Computed values

When tetragonal AuBr₆Cs₂Cu in I4/mmm, no. 139 (fixed Cs₂CuAuI₆ cell) is calculated with HSE06, the computed smallest direct gap is 1.845 eV.

When Pm3̄n Mo₃Ge(100)/I4/mmm Ca₄P₂O(001) is calculated with r2SCAN+rVV10 (remark: this method failed a lab check: work of separation), the work of separation is 1.75 J/m².

When HfZrB in P21/m (P21/m order with 54% unlike pairs) is calculated with r2SCAN, the formation energy is -0.51 eV/atom.

We ran HSE06 on K3Bi2TiTe6 in C2/m and found that its computed band gap is 1.58 eV.

We ran PET-OMat-S+D3(BJ) (machine-learned potential) on monoclinic AlAsGa₂InP₃ in Cm, no. 8 and found that its transverse speed of sound in a polycrystal is 3.049 km/s and its elastic Debye temperature is 360.3 K.

We ran PBEsol on trigonal CoFeMnNi in P3m1, no. 156 and found that its longitudinal speed of sound in a polycrystal is 6.884 km/s, its transverse speed of sound in a polycrystal is 3.783 km/s and its elastic Debye temperature is 579.4 K.

When monoclinic Ca₅Ge₄ in C2/m, no. 12 is calculated with r2SCAN, the permittivity at 633 nm (ε1) is 14 and the permittivity at 633 nm (ε2) is 13.

When trigonal InK₃Nb₂O₈ in P3̄m1, no. 164 is calculated with r2SCAN, the volume is 16.6 Å³/atom.

When tin at the antimony position in rhombohedral Sb₂Te₃ (optimal growth conditions for forming the defect) is calculated with r2SCAN+rVV10 with HSE06 band edges, the formation energy with Fermi level at valence band top (charge 0) is -0.01 eV and the formation energy with Fermi level at valence band top (charge -1) is -0.01 eV.

When orthorhombic Mn₅N₄O in Immm, no. 71 is calculated with r2SCAN (remark: metallic, and in good metals electrons carry most of the heat), the bulk over shear modulus is 1.76, the longitudinal sound speed is 7.20 km/s, the transverse sound speed is 4.09 km/s, the mean sound speed is 4.55 km/s, the Debye temperature is 640 K and the minimum lattice thermal conductivity is 1.9 W/(m K).

When hexagonal CHf₂Mg in P6₃/mmc, no. 194 is calculated with r2SCAN, the reflectance (450 nm) is 36 %, the reflectance (550 nm) is 48 %, the reflectance (633 nm) is 51 % and the reflectance (650 nm) is 54 %.

We ran r2SCAN on defect chalcopyrite CdAl2Te4 in I-4 and found that its volume is 33.1 Å³/atom.